DFT results

Calculations on Ag6BrF7 in R3 with r²SCAN yield an E above hull of 43 meV/atom, a cohesive energy (E_coh) of 2.86 eV/atom and a density ρ of 6.42 g/cm3.
Calculations on RbBS3 in P21/c with r²SCAN yield an E above hull of 0.0 meV/atom, a cohesive energy (E_coh) of 4.00 eV/atom and a density ρ of 2.67 g/cm3.
Calculations on Zn2ScAsO6 in C2/c with r²SCAN yield an E above hull of 70 meV/atom, a cohesive energy (E_coh) of 4.76 eV/atom and a density ρ of 5.22 g/cm3.
Calculations on La4CoO8 in Cmmm with r2SCAN+U yield an E above hull of 66 meV/atom and a density ρ of 6.88 g/cm3.
Calculations on NaTlPb2I6 in R3 with r2SCAN+rVV10 yield an E above hull of 47 meV/atom, a cohesive energy (E_coh) of 2.68 eV/atom, a density ρ of 5.45 g/cm3 and an energy of formation including the spin-orbit interaction of -0.764 eV/atom.
With r²SCAN, we obtain for TaO2 in I4_1/a an E above hull of 40 meV/atom, a cohesive energy (E_coh) of 7.40 eV/atom, a density ρ of 10.11 g/cm3 and an energy of formation including the spin-orbit interaction of -2.846 eV/atom. Measurements on TaO2 (tetragonal, P42/mnm) find a density of 10 g/cm³ (298 K).
With r²SCAN, we obtain for Li2PbCuF8 in Cmmm an E above hull of 52 meV/atom, a cohesive energy (E_coh) of 3.79 eV/atom, a density ρ of 5.13 g/cm3 and an energy of formation including the spin-orbit interaction of -2.359 eV/atom.
With r2SCAN+rVV10, we obtain for C13H13ClCuN2O3 in P-1 an E above hull of 204 meV/atom, a cohesive energy (E_coh) of 4.93 eV/atom and a density ρ of 1.76 g/cm3.
Calculations on Cd2V2O7 in C2/m with r²SCAN yield an E above hull of 0.0 meV/atom, a cohesive energy (E_coh) of 5.02 eV/atom and a density ρ of 4.71 g/cm3.
With r²SCAN, we obtain for Na3La2YS6 in C2/m an E above hull of 7 meV/atom, a cohesive energy (E_coh) of 4.87 eV/atom and a density ρ of 3.53 g/cm3.
With r²SCAN, we obtain for Li2ZrSn3S6 in C2/m an E above hull of 91 meV/atom, a cohesive energy (E_coh) of 4.05 eV/atom, a density ρ of 4.09 g/cm3 and an energy of formation including the spin-orbit interaction of -1.012 eV/atom.
With r2SCAN+rVV10, we obtain for K3Na3MgCl8 in R-3m an E above hull of 35 meV/atom, a cohesive energy (E_coh) of 3.44 eV/atom and a density ρ of 2.07 g/cm3.
With r2SCAN+U+rVV10, we obtain for C4H14N2O10Te2V2 in P-1 an E above hull of 170 meV/atom, a density ρ of 3.07 g/cm3 and an energy of formation including the spin-orbit interaction of -0.907 eV/atom.
Calculations on Y2MoO5 in Pnma with r2SCAN+U yield an E above hull of 33 meV/atom and a density ρ of 6.46 g/cm3.
With r2SCAN+U, we obtain for Li5PuO6 in C2/m an E above hull of 0.0 meV/atom and a density ρ of 5.53 g/cm3.
Calculations on NaPb2SbBr8 in P2/m with r2SCAN+rVV10 yield an E above hull of 44 meV/atom, a cohesive energy (E_coh) of 2.84 eV/atom, a density ρ of 4.89 g/cm3 and an energy of formation including the spin-orbit interaction of -0.954 eV/atom.